Compound  Space group  Method  Calculated least direct gap [eV]  Calculated band gap with spin-orbit coupling [eV]  Calculated least direct gap with spin-orbit coupling [eV]
Sr4BiPI2  P2/m  HSE06  1.44  1.13  1.13